r2SCAN+rVV10 run on LaAsTe(001) (Pnma)/La2Zr2O7(110) (Fd-3m) stack finished: interfacial work of separation = 0.72 J/m^2, shortest interfacial contact distance = 2.25 Å, dipole potential step across the interface = 0.72 eV
r2SCAN run on Heusler DyPd2Sn (1 1 1), outermost layer half a layer of Dy, subsurface Pd finished: out-of-plane displacement of outer dysprosium atoms (positive away from the slab centre) = -0.19 Å
r2SCAN+rVV10 run on La4PtPTe2 (P2/m) finished: R at λ = 450 nm = 32 %, R at λ = 550 nm = 28 %, R at λ = 633 nm = 24 %, R at λ = 650 nm = 24 %
r2SCAN run on BaYF5 (C2/c) finished: conduction-band effective mass along b = 0.60 mₑ, c-axis electron effective mass = 0.62 mₑ, effective electron mass along a* = 0.71 mₑ
LDA run on InGaP2 (Cmmm) finished: V/N = 23.5 Å3/atom
PBEsol run on MnAl3 (P42/mnm), -0.8% biaxial strain in the (001) plane finished: net magnetic moment μ = 0.25 Bohr magnetons per atom
r2SCAN+rVV10 with HSE06 band edges run on Sr5SeS4 (C2/m), interstitial Sr (remark: further charges may be stable) finished: E(+2/0) - E_VBM = 3.04 eV, E_CBM - E(+2/0) = 0.25 eV
r2SCAN run on Pt8Ga2Ge (C2/m) finished: electric field gradient Vzz at Ga = 6.59 ×10²¹ V/m², asymmetry parameter of the electric field gradient at Ga = 0.30, modulus of the gallium nuclear quadrupole coupling e²Qq/h = 27.3 MHz, highest pure quadrupole resonance frequency of gallium = 13.8 MHz, electric field gradient Vzz at Ge = -2.36 ×10²¹ V/m²
r2SCAN run on PtInGa4 (P21/m) finished: Pt 5d PDOS per atom integrated over occupied states = 8.9, centre of gravity of the occupied Pt 5d states with respect to the Fermi energy = -4.29 eV, In 5s PDOS per atom integrated over occupied states = 1.1, centre of gravity of the occupied In 5s states with respect to the Fermi energy = -5.18 eV, In 5p PDOS per atom integrated over occupied states = 1.7, centre of gravity of the occupied In 5p states with respect to the Fermi energy = -4.40 eV
r2SCAN+rVV10 run on SbAsO4 (0 0 1) (P21/m), outermost layer Sb, subsurface 2 O finished: energy per unit area to cleave the crystal = 32.7 meV/Å^2, average surface stress (fxx + fyy)/2 (positive in tension) = 0.0 N/m
r2SCAN run on LaIr2Si2 (I4/mmm) finished: orbital-resolved DOS at EF for La 5d (eV⁻¹ per La atom) = 0.47, orbital-resolved DOS at EF for La 4f (eV⁻¹ per La atom) = 0.083, orbital-resolved DOS at EF for Ir 5d (eV⁻¹ per Ir atom) = 0.22, orbital-resolved DOS at EF for Si 3p (eV⁻¹ per Si atom) = 0.16
r2SCAN+rVV10 run on KEu2I5 (P21/c) finished: average on-site force constant of K = 18 N/m, average on-site force constant of Eu = 55 N/m, average on-site force constant of I = 44 N/m
r2SCAN+rVV10 shifted to the HSE06 gap run on Rb2NpPuBr8 (P-1) finished: calculated absorption threshold measured from the band-gap energy = 0.16 eV, photon energy at which the direct absorption coefficient reaches 10 μm⁻¹ = 4.13 eV, direct optical absorption coefficient α at λ = 589 nm = 0.00 per μm, ideal solar cell efficiency η (thickness L = 0.5 μm, direct absorption) = 2.9 %
B1WC run on InGaTe3 (P61) finished: calculated electronic band gap = 1.59 eV
PBEsol run on TlPbTeI (R3m) finished: E_form = -0.52 eV per atom
r2SCAN run on LuTi2Al3Ga (Fmm2) finished: electronic DOS in a window of about ±0.4 eV centered on the Fermi energy = 0.799 states/eV per atom, maximum phonon frequency at Γ (simulation cell) = 387.7 cm-1, energy relative to the composition-weighted average of LuTi2Ga4 and LuTi2Al4 in their I4/mmm forms = -3.295 meV atom⁻¹